Computed values

When Ba3BiI3 (space group Pm-3m) is calculated with r2SCAN+rVV10, the iodine 5p occupation number per atom is 5.8 and the iodine 5p band centre (filled states only, valence band top at zero) is -3.63 eV.
We ran r²SCAN on Cr1 Mn1 Se3 Tl1 (space group P2$_1$/m, no. 11) and found that its thallium 6s occupation number per atom is 1.9, its thallium 6s band centre (filled states only, valence band top at zero) is -5.09 eV, its thallium 6p occupation number per atom is 0.9, its manganese 3d occupation number per atom is 5.4, its manganese 3d band centre (filled states only, valence band top at zero) is -3.02 eV and its chromium 3d occupation number per atom is 4.7.
When Ag6 Ba1 Si2 (space group P4/mmm, no. 123) is calculated with r²SCAN, the barium 5p occupation number per atom is 6.0, the occupied Ba 5p band centre relative to E$_F$ is -13.34 eV, the silver 4d occupation number per atom is 9.8, the occupied Ag 4d band centre relative to E$_F$ is -4.95 eV, the silicon 3p occupation number per atom is 3.5 and the occupied Si 3p band centre relative to E$_F$ is -2.80 eV.
When Cr2 Te4 V1 (space group C2/m, no. 12) is calculated with r²SCAN, the chromium 3d occupation number per atom is 4.8, the occupied Cr 3d band centre relative to E$_F$ is -2.40 eV, the vanadium 3d occupation number per atom is 3.9, the occupied V 3d band centre relative to E$_F$ is -1.49 eV, the tellurium 5s occupation number per atom is 1.8 and the occupied Te 5s band centre relative to E$_F$ is -11.54 eV.
We ran r²SCAN on Eu1 La2 Si2 (space group P4/mbm, no. 127) and found that its europium 4f occupation number per atom is 6.8, its occupied Eu 4f band centre relative to E$_F$ is -0.41 eV, its silicon 3p occupation number per atom is 3.0 and its occupied Si 3p band centre relative to E$_F$ is -2.01 eV.
When Cs1 Np1 Se3 Sn1 (space group P2$_1$/m, no. 11) is calculated with r2SCAN+rVV10, the cesium 5p occupation number per atom is 6.0, the cesium 5p band centre (filled states only, valence band top at zero) is -9.59 eV, the neptunium 6d occupation number per atom is 1.9, the neptunium 5f occupation number per atom is 4.2, the neptunium 5f band centre (filled states only, valence band top at zero) is -0.70 eV and the tin 5s occupation number per atom is 1.6.
We ran r²SCAN on Ba2InTaO6 (space group Fm-3m) and found that its tantalum 5d occupation number per atom is 2.4, its tantalum 5d band centre (filled states only, valence band top at zero) is -3.18 eV, its oxygen 2p occupation number per atom is 5.1 and its oxygen 2p band centre (filled states only, valence band top at zero) is -1.72 eV.
We ran r2SCAN+rVV10 on (O2)Bi2F7 (space group C2/m) and found that its bismuth 6s occupation number per atom is 1.7, its occupied Bi 6s band centre relative to E$_F$ is -7.58 eV, its bismuth 6p occupation number per atom is 0.9, its occupied Bi 6p band centre relative to E$_F$ is -4.59 eV, its oxygen 2p occupation number per atom is 3.6 and its occupied O 2p band centre relative to E$_F$ is -5.17 eV.
When BaCaLa2Ru (space group P4/mmm) is calculated with r²SCAN, the barium 5p occupation number per atom is 5.9, the occupied Ba 5p band centre relative to E$_F$ is -14.44 eV, the lanthanum 5d occupation number per atom is 2.4, the occupied La 5d band centre relative to E$_F$ is -1.45 eV, the lanthanum 4f occupation number per atom is 0.2 and the occupied La 4f band centre relative to E$_F$ is -1.48 eV.
We ran r2SCAN+rVV10 on Au3 Ba2 Cu1 Sb4 (space group P$\bar{4}$m2, no. 115) and found that its barium 5p occupation number per atom is 6.0, its occupied Ba 5p band centre relative to E$_F$ is -13.84 eV, its copper 3d occupation number per atom is 9.8, its occupied Cu 3d band centre relative to E$_F$ is -2.75 eV, its gold 5d occupation number per atom is 9.7 and its occupied Au 5d band centre relative to E$_F$ is -5.04 eV.
When Cu1 Pt1 Sc2 (space group P4/mmm, no. 123) is calculated with r²SCAN, the scandium 3d occupation number per atom is 1.9, the occupied Sc 3d band centre relative to E$_F$ is -2.44 eV, the platinum 5d occupation number per atom is 9.0, the occupied Pt 5d band centre relative to E$_F$ is -3.92 eV, the copper 3d occupation number per atom is 9.7 and the occupied Cu 3d band centre relative to E$_F$ is -3.23 eV.
We ran r²SCAN on NaZnIn(SO4)3 (space group R3c) and found that its sulfur 3p occupation number per atom is 1.2, its sulfur 3p band centre (filled states only, valence band top at zero) is -6.11 eV, its oxygen 2p occupation number per atom is 4.9 and its oxygen 2p band centre (filled states only, valence band top at zero) is -2.85 eV.
We ran r²SCAN on F8 Sn1 Y2 (space group C2/m, no. 12) and found that its fluorine 2p occupation number per atom is 5.6 and its fluorine 2p band centre (filled states only, valence band top at zero) is -2.67 eV.
We ran r2SCAN+U on Fe2 Mn3 O24 P6 Sb1 (space group P1, no. 1) and found that its antimony 5p occupation number per atom is 1.1, its antimony 5p band centre (filled states only, valence band top at zero) is -8.33 eV, its phosphorus 3p occupation number per atom is 1.0, its phosphorus 3p band centre (filled states only, valence band top at zero) is -6.31 eV, its oxygen 2p occupation number per atom is 5.0 and its oxygen 2p band centre (filled states only, valence band top at zero) is -4.16 eV.
When C$_5$H$_9$FN$_2$O$_3$ (space group P2$_1$2$_1$2$_1$, no. 19) is calculated with r2SCAN+rVV10, the nitrogen 2p occupation number per atom is 4.0, the nitrogen 2p band centre (filled states only, valence band top at zero) is -5.97 eV, the fluorine 2p occupation number per atom is 5.3 and the fluorine 2p band centre (filled states only, valence band top at zero) is -4.82 eV.
We ran r²SCAN on Ir1 La3 Pd2 (space group Cmmm, no. 65) and found that its palladium 4d occupation number per atom is 9.3 and its occupied Pd 4d band centre relative to E$_F$ is -3.21 eV.